DFT results

Calculations on HfSbTe<sub>4</sub> in P2/m with r²SCAN+D3(BJ) yield a unit cell volume of 192.8 Å³ and a number of atoms in the cell of 6.

With MACE-MPA-0 (machine-learned potential), we obtain for PdAg<sub>6</sub>Au<sub>2</sub>In<sub>3</sub> in P3m1 a unit cell volume (Z = 1) of 226.6 Å³.